{"compound": "AuCu₂SbSe₄", "space_group": "I4̄2m", "method": "PET-OMat-S (machine-learned potential)", "unit cell volume [Å³]": 395.5, "number of formula units Z": 2}
{"compound": "rock-salt AgBr", "method": "PBE+D3(BJ)", "unit cell volume [Å³]": 190.1, "number of formula units Z": 4}
{"compound": "Ti₂PbCaO₆", "space_group": "P4/mmm", "method": "SevenNet-0+D3(BJ) (machine-learned potential)", "unit-cell volume [Å³]": 118.9, "number of atoms in the cell": 10}
{"compound": "AgAcSO₆", "space_group": "P312", "method": "rMS-RPBEl", "cell volume V [Å³]": 121.3, "number of atoms in the cell": 9}
{"compound": "zinc-blende CdO", "method": "r2SCAN+D3(BJ)", "unit cell volume (8 atoms) [Å³]": 130.8, "volume per atom [Å³]": 16.35}
{"compound": "C₉H₁₀AgNO₃", "space_group": "P2₁", "method": "r2SCAN+rVV10", "unit cell volume (Z = 2) [Å³]": 451.7, "volume per atom [Å³]": 9.410}
{"compound": "Rh₂FeSe₄", "space_group": "Cm", "method": "DFT-r2SCAN", "unit cell volume (14 atoms) [Å³]": 256.6}
{"compound": "Ge₃SiO₈", "space_group": "C2/m", "method": "DFT-PBE", "unit cell volume [Å³]": 223.2, "number of formula units Z": 2, "volume per atom [Å³]": 9.300}
{"compound": "Zn4SSe2Te", "space_group": "R3m", "method": "DFT-PBEsol", "volume of the unit cell (hexagonal axes, 24 atoms) [Å³]": 550.2}
{"compound": "LaCo2Al3", "space_group": "Cmcm", "method": "DFT-r2SCAN", "volume of the conventional unit cell [Å³]": 407.8, "number of atoms in the cell": 24}
{"compound": "AlGaInScO₆", "space_group": "R3", "method": "MACE-MPA-0+D3(BJ) (machine-learned potential)", "volume of the unit cell (hexagonal axes, 30 atoms) [Å³]": 316.2}
{"compound": "wolframite NbInO₄", "method": "DFT-r2SCAN", "volume of the unit cell [Å³]": 145.5, "number of formula units Z": 2}
{"compound": "Al₅Co₄Ir", "space_group": "P4/mmm", "method": "MACE-MPA-0 (machine-learned potential)", "unit cell volume [Å³]": 120.5, "number of formula units Z": 1, "volume per atom [Å³]": 12.05}
{"compound": "GaLiO₂", "space_group": "R3̄m", "method": "DFT-PBEsol", "unit cell volume (hexagonal axes) [Å³]": 130.0, "number of atoms in the cell": 12, "volume per atom [Å³]": 10.84}
{"compound": "HfB", "space_group": "Cmcm", "method": "DFT-PBEsol", "unit cell volume [Å³]": 101.3, "number of atoms in the cell": 8, "volume per atom [Å³]": 12.66}
{"compound": "wurtzite ZnSe", "space_group": "P6₃mc", "method": "revPBE+D3", "cell volume V [Å³]": 92.57, "number of formula units Z": 2}
{"compound": "C₁₆H₂₈CuN₂O₂", "space_group": "C2/c", "method": "r2SCAN+D3(BJ)", "remark": "doubtful: the cell isn't fully relaxed", "conventional cell volume [Å³]": 1686, "number of formula units Z": 4}
{"compound": "CuO", "space_group": "P42/mnm", "method": "DFT-PBEsol", "unit cell volume [Å³]": 93.30, "number of formula units Z": 4, "volume per atom [Å³]": 11.66}
{"compound": "rock-salt PbTe", "space_group": "Fm-3m", "method": "DFT-PBE", "conventional cell volume (8 atoms) [Å³]": 281.6}
{"compound": "Sc2RhSi2", "space_group": "P4/mbm", "method": "DFT-r2SCAN", "cell volume [Å³]": 165.6, "number of atoms in the cell": 10, "volume per atom [Å³]": 16.56}
{"compound": "CdZnPt₈Mg₆", "space_group": "Cmmm", "method": "MACE-MPA-0 (machine-learned potential)", "unit cell volume [Å³]": 509.4, "number of formula units Z": 2}
{"compound": "cubic K₃Sb", "method": "r2SCAN+rVV10", "conventional cell volume [Å³]": 589.0, "number of atoms in the cell": 16}
{"compound": "Zr3WSi2", "space_group": "Fmm2", "method": "r2SCAN+SOC", "cell volume (24 atoms) [Å³]": 426.2}
{"compound": "AgAuNiSr", "space_group": "R3m", "method": "DFT-r2SCAN", "volume of the conventional unit cell (hexagonal axes, 12 atoms) [Å³]": 271.2}